First-principles data

* Sr₂₄Hf₅SnO₃₆ in #147: r²SCAN unit-cell volume 1032 Å³, number of formula units Z 1, volume per atom 15.63 Å³
* ZrTiGe₂Sb₂ in #99: rSCAN unit-cell volume 119.4 Å³, number of formula units Z 1
* ZrSn₂S₄Se₂ in #8: PET-OMat-S+D3(BJ) (machine-learned potential) unit-cell volume (Z = 2) 423.9 Å³, volume per atom 23.55 Å³
* NOCl₂ in #4: r2SCAN+D3 unit-cell volume (Z = 4) 350.9 Å³, volume per atom 21.93 Å³